Simulation summary

Calculations on the point defect Ge_Si in CoAl6Si2 in P-62m (16.7% Ge substitution) with TASK yield a near-Fermi-level density of states (DOS, window half-width ≈ 0.4 eV) of 0.203 states/eV per atom.